Calculated properties

* C16H11ClN2OS2 (space group No. 2): r²SCAN+rVV10 Cl quadrupolar coupling constant CQ (absolute value) 68.1 MHz, Cl NQR frequency ν_NQR (highest line) 34.2 MHz
* Ca2Pt2Ge (space group No. 43): DFT (r2SCAN) Ge quadrupolar coupling constant CQ (absolute value) 19.3 MHz, Ge NQR frequency ν_NQR (highest line) 3.16 MHz
* LiSrBS3 (space group No. 62): DFT (r2SCAN) Sr quadrupolar coupling constant CQ (absolute value) 9.16 MHz, Sr NQR frequency ν_NQR (highest line) 1.52 MHz, B-site Vzz 2.34 ×10²¹ V/m², η of the EFG at B 0.04, B quadrupolar coupling constant CQ (absolute value) 2.29 MHz, B NQR frequency ν_NQR (highest line) 1.15 MHz
* ordered CuI0.5Br0.5 (space group No. 122): r²SCAN+rVV10 I quadrupolar coupling constant CQ (absolute value) 37.4 MHz, I NQR frequency ν_NQR (highest line) 11.2 MHz, Br-site Vzz 2.30 ×10²¹ V/m², η of the EFG at Br 0.00, Br quadrupolar coupling constant CQ (absolute value) 17.2 MHz, Br NQR frequency ν_NQR (highest line) 8.60 MHz
* Ti2SbP (space group P63/mmc): DFT (r2SCAN) Sb quadrupolar coupling constant CQ (absolute value) 121 MHz, Sb NQR frequency ν_NQR (highest line) 36.2 MHz, P-site Vzz 0.72 ×10²¹ V/m², η of the EFG at P 0.00
* HfMn2Ge2 (space group I4/mmm): DFT (r2SCAN) Mn quadrupolar coupling constant CQ (absolute value) 27.5 MHz, Mn NQR frequency ν_NQR (highest line) 8.24 MHz, Ge-site Vzz 3.96 ×10²¹ V/m², η of the EFG at Ge 0.00, Ge quadrupolar coupling constant CQ (absolute value) 18.8 MHz, Ge NQR frequency ν_NQR (highest line) 3.13 MHz
* EuMg2Cu9 (space group No. 194): DFT (r2SCAN) Mg quadrupolar coupling constant CQ (absolute value) 0.382 MHz, Mg NQR frequency ν_NQR (highest line) 0.115 MHz
* Tl2PbNiO6 (space group No. 5): r²SCAN+U Ni quadrupolar coupling constant CQ (absolute value) 32.0 MHz, Ni NQR frequency ν_NQR (highest line) 16.0 MHz
* orthorhombic potassium perchlorate: DFT (r2SCAN) Cl quadrupolar coupling constant CQ (absolute value) 0.356 MHz, Cl NQR frequency ν_NQR (highest line) 0.193 MHz
* CuMnTaO6 (space group No. 102): r²SCAN+U Mn quadrupolar coupling constant CQ (absolute value) 5.99 MHz, Mn NQR frequency ν_NQR (highest line) 1.68 MHz, Ta-site Vzz -15.1 ×10²¹ V/m², η of the EFG at Ta 0.33, Ta quadrupolar coupling constant CQ (absolute value) 1161 MHz, Ta NQR frequency ν_NQR (highest line) 246 MHz
* MgZrBi (space group No. 129): DFT (r2SCAN) Zr quadrupolar coupling constant CQ (absolute value) 12.2 MHz, Zr NQR frequency ν_NQR (highest line) 3.67 MHz, Bi-site Vzz -16.5 ×10²¹ V/m², η of the EFG at Bi 0.00, Bi quadrupolar coupling constant CQ (absolute value) 169 MHz, Bi NQR frequency ν_NQR (highest line) 28.1 MHz
* Cs2RbAl3F12 (space group No. 166): DFT (r2SCAN) Rb quadrupolar coupling constant CQ (absolute value) 3.63 MHz, Rb NQR frequency ν_NQR (highest line) 1.82 MHz, Al-site Vzz -3.25 ×10²¹ V/m², η of the EFG at Al 0.08, Al quadrupolar coupling constant CQ (absolute value) 11.5 MHz, Al NQR frequency ν_NQR (highest line) 3.45 MHz
* Sc3InO2 (space group No. 59): DFT (r2SCAN) O quadrupolar coupling constant CQ (absolute value) 0.642 MHz, O NQR frequency ν_NQR (highest line) 0.193 MHz
* NiRh4Pd (space group P4/mmm): DFT (r2SCAN) Pd quadrupolar coupling constant CQ (absolute value) 33.2 MHz, Pd NQR frequency ν_NQR (highest line) 9.95 MHz
* ThAl4C4 (space group No. 87): DFT (r2SCAN) Al quadrupolar coupling constant CQ (absolute value) 10.9 MHz, Al NQR frequency ν_NQR (highest line) 3.14 MHz, C-site Vzz 0.45 ×10²¹ V/m², η of the EFG at C 0.14
* Ba2PdCuAl6 (space group No. 166): DFT (r2SCAN) Pd quadrupolar coupling constant CQ (absolute value) 2.89 MHz, Pd NQR frequency ν_NQR (highest line) 0.867 MHz, Cu-site Vzz 0.98 ×10²¹ V/m², η of the EFG at Cu 0.00, Cu quadrupolar coupling constant CQ (absolute value) 5.20 MHz, Cu NQR frequency ν_NQR (highest line) 2.60 MHz
* Ti6CoIn2 (space group No. 189): DFT (r2SCAN) In quadrupolar coupling constant CQ (absolute value) 296 MHz, In NQR frequency ν_NQR (highest line) 49.3 MHz
* K5Na(S2O6)2Cl2 (space group No. 128): DFT (r2SCAN) S quadrupolar coupling constant CQ (absolute value) 0.623 MHz, S NQR frequency ν_NQR (highest line) 0.312 MHz, Cl-site Vzz 0.30 ×10²¹ V/m², η of the EFG at Cl 0.00, Cl quadrupolar coupling constant CQ (absolute value) 0.600 MHz, Cl NQR frequency ν_NQR (highest line) 0.300 MHz
* BaIn2Se2S2 (space group Cccm): r²SCAN+rVV10 S quadrupolar coupling constant CQ (absolute value) 16.0 MHz, S NQR frequency ν_NQR (highest line) 8.37 MHz
* La2Ni3PdGe4 (space group No. 115): DFT (r2SCAN) Pd quadrupolar coupling constant CQ (absolute value) 36.7 MHz, Pd NQR frequency ν_NQR (highest line) 11.0 MHz
* Zn2NiSbO6 (space group P21/m): r²SCAN+U Sb quadrupolar coupling constant CQ (absolute value) 210 MHz, Sb NQR frequency ν_NQR (highest line) 59.8 MHz
* ZnBeTe2 (space group No. 31): r²SCAN+rVV10 Be quadrupolar coupling constant CQ (absolute value) 0.044 MHz, Be NQR frequency ν_NQR (highest line) 0.023 MHz
* LaCu2InSn (space group No. 129): DFT (r2SCAN) In quadrupolar coupling constant CQ (absolute value) 155 MHz, In NQR frequency ν_NQR (highest line) 25.8 MHz, Sn-site Vzz 3.99 ×10²¹ V/m², η of the EFG at Sn 0.00
* FeOCl-type titanium nitride bromide: r²SCAN+rVV10 N quadrupolar coupling constant CQ (absolute value) 0.230 MHz, N NQR frequency ν_NQR (highest line) 0.198 MHz, Br-site Vzz -13.4 ×10²¹ V/m², η of the EFG at Br 0.04, Br quadrupolar coupling constant CQ (absolute value) 100 MHz, Br NQR frequency ν_NQR (highest line) 50.1 MHz